DFT results

Q: What does r2SCAN give for Ag2 Cl6 Re1 (P-31m)?
A: The energy gain ΔE of the spin-spiral (SS) state vs. the lowest collinear state is 0.6 meV per magnetic atom, the magnitude of the spin-spiral wave vector q is 432 ° per nm and the modulation period of the spiral spin structure is 8 Å.

Task: estimate the r2SCAN result for Fe1 O3 Tl1 (R3m).
Answer: energy gain ΔE of the spin-spiral (SS) state vs. the lowest collinear state 5.5 meV per magnetic atom, magnitude of the spin-spiral wave vector q 345 ° per nm, modulation period of the spiral spin structure 10 Å and spin-spiral turn angle between the closest neighbors that turn, measured from collinear alignment 63 degrees